non-crystalline Ni–P (82 at.% Ni and 18 at.% P); r²SCAN (remark: a learned potential made the glass); density: 8.28 g/cm3
LiSrCuCl₆ in P312, #149; r²SCAN; density: 2.845 g/cm3; average nearest-neighbor distance ⟨dNN⟩: 2.436 Å; lattice constant a: 6.336 Å; cell parameter along the c axis: 6.227 Å; average distance d_avg from Cl to the 2 nearest atoms: 2.432 Å